Simulation summary

According to r2SCAN meta-GGA, MgLa2N2 (I4/mmm) has a ΔE$_{f}$ of -1.16 eV per atom. At the r2SCAN+rVV10 level, AcCa$_{2}$Te$_{4}$Tl (P2/m) shows a ΔE$_{f}$ of -1.59 eV per atom.